First-principles data

Ag2LaSn2 (P2_1/m) / DFT-r2SCAN / optical absorption per unit volume of a small spherical particle in water between 400 and 700 nm 16 μm²/μm³ / optical absorption per unit volume of a small spherical particle in water between 700 and 1350 nm 5.8 μm²/μm³
Ge2PbSr2 (Cmmm) / DFT-r2SCAN / optical absorption per unit volume of a small spherical particle in water between 400 and 700 nm 15 μm²/μm³ / optical absorption per unit volume of a small spherical particle in water between 700 and 1350 nm 11 μm²/μm³